First-principles data

Q: What does r2SCAN+D4 give for N2BrCl [Pmma]?
A: The nuclear quadrupole resonance frequency of ⁷⁹Br is 483.06 MHz.